r2SCAN+rVV10 predicts that glassy In0.85Si0.15O1.57 (remark: a learned potential made the glass) has a harmonic heat capacity (500 K) of 0.450 J/(g K) and a harmonic heat capacity (600 K) of 0.465 J/(g K). r2SCAN gives As4Os (C2221, No. 20) a hole mass (harmonic mean over directions) of 0.460 m_e. r2SCAN predicts that Ga3Ni4Sr2 (Cmce, No. 64) has a mean Bader charge (Sr) of 1.25 e, a mean Bader charge (Ni) of -0.52 e and a mean Bader charge (Ga) of -0.14 e. r2SCAN+U and HSE06 predicts that AgZnCo2F8 (Cmmm) has a highest polar longitudinal frequency of 503 cm-1. r2SCAN predicts that Ge5La8Pt (I-4, No. 82) has a nearest neighbours (La–Pt) of 2.95 Å and a nearest neighbours (La–Ge) of 3.05 Å. HSE06 predicts that KLaS4 (P4/nbm, No. 125) has a calculated band gap of 2.28 eV. HSE06 gives carborundum (R-3m, No. 166) a calculated least direct gap of 2.03 eV. As measured, SiC (3C, F-43m) has a smallest direct gap of 6.0 eV (298 K). r2SCAN with spin–orbit coupling predicts that Hf4Co (I4/m) has a spin magnetisation of 0.17 T. r2SCAN+rVV10 gives Hf(0001)/spinel-structured ZnGa2O4(001) (remark: the interface didn't stay intact) a spacing of 0.76 Å. r2SCAN+rVV10 shifted to the HSE06 gap predicts that K3PaPb2S6 (C2/m, No. 12) has a refractive index at 589 nm (perpendicular to the ab plane) of 2.31, a refractive index at 589 nm (along b) of 2.59 and a refractive index at 589 nm (along a) of 2.60. r2SCAN gives Ir3Rh2Sr (P6/mmm, No. 191) an elastic constant (C11) of 296 GPa, an elastic constant (C12) of 130 GPa, an elastic constant (C13) of 148 GPa, an elastic constant (C33) of 398 GPa and an elastic constant (C44) of 80.4 GPa. r2SCAN predicts that a (120) slab of Co5Sb5V4 (I-4, No. 82) (Co5Sb5V4-terminated, with Co5Sb5V4 beneath, from the bulk band edges) has a surface ionization energy of 4.79 eV. r2SCAN predicts that Au2PdY (Pmmn, No. 59) has a formation energy of -0.81 eV per atom. r2SCAN gives Sc2CSb (P63/mmc) (on the lattice of Ti2CSb) a density of states within about 0.2 eV of the Fermi level of 0.237 states/eV per atom. PET-OMat-S+D3(BJ) (machine-learned potential) predicts that H6RuSrZn (R3m, No. 160) has an elastic constant C44 of 2.53 GPa and a Poisson's ratio (Hill average) of 0.379. PBEsol gives Ga2SiTa (Cmmm, No. 65) a density of 9.45 g/cm³, an energy above competing phases of 300 meV/atom and a states at Fermi level of 0.45 per eV per atom. r2SCAN gives Fe4GeSi3Y2 (Amm2, No. 38) ((001) biaxial strain, ε = -1.2%) a lowest optical phonon at the zone centre (negative if imaginary) of 112.5 cm⁻¹. HSE06 predicts that sulfur on the fluorine site (SF) in F5GaMg (C2221, No. 20) (4a position with (x, y, z) = (0.66, 0, 0)) (remark: further charges may be stable) has a transition level above valence band (+3/+1) of 2.34 eV, a transition level below conduction band (+3/+1) of 6.00 eV, a transition level above valence band (+1/0) of 3.76 eV, a transition level below conduction band (+1/0) of 4.58 eV, a transition level above valence band (0/-1) of 5.26 eV and a transition level below conduction band (0/-1) of 3.08 eV. r2SCAN+rVV10 gives LiC5H3O4N2·H2O (P1, No. 1) an energy above hull of 84 meV/atom, a cohesive energy of 5.06 eV/atom and a density of 1.82 g/cm³. r2SCAN with HSE06 band edges predicts that the hydrogen interstitial (H_{i}) in scheelite-type potassium tetraoxotechnetate(VII) has a unpaired electrons (charge +1) of 0.00 and a unpaired electrons (charge 0) of 1. r2SCAN gives Mg6SrZn2 (P4/mmm, No. 123) a plasma frequency of 6.32 eV, a rms Fermi velocity of 8.86 ×10⁵ m/s, a resistivity times mean free path of 11.4 ×10⁻¹⁶ Ω m², a lowest plasma frequency of 6.08 eV, a highest plasma frequency of 6.45 eV and a resistivity times mean free path along best axis of 10.8 ×10⁻¹⁶ Ω m². rev-vdW-DF2 gives a neutral selenium monovacancy (VSe) (site 2 of 2) in Cd2S2SeZn (Cm, No. 8) (24 atoms per supercell, pure elements as reference) (remark: doubtful: it includes the strain energy of another functional's geometry) a formation energy of 2.05 eV. r2SCAN gives Cu2Ge2U (I4/mmm, No. 139) a formation energy of -0.34 eV per atom. r2SCAN+rVV10 predicts that amorphous Zn63Sn22In15 oxide (remark: a learned potential made the glass; this method failed its lab check; its conductivities tend to be low) has a Allen-Feldman thermal conductivity at 300 K of 0.808 W/(m K) and a thermal diffusivity at 300 K of 0.308 mm²/s.